Calculated properties

Q: What does PBEsol give for Al3CuSc2 (space group Cm, monoclinic) (constrained to the Y2CuAl3 lattice)?
A: The electron-phonon resistivity at 300 K is 53.2 μΩ·cm.

Q: What does HSE06 + spin-orbit coupling give for mobile electrons in Ag2F2O5P2 (space group C2/c, monoclinic)?
A: The thermoelectric power (TEP) at room temperature with doping of 1e+18 per cubic centimetre is -403 μV K⁻¹, the thermoelectric power (TEP) at room temperature with doping of 1e+19 per cubic centimetre is -212 μV K⁻¹ and the thermoelectric power (TEP) at room temperature with doping of 1e+20 per cubic centimetre is -68 μV K⁻¹.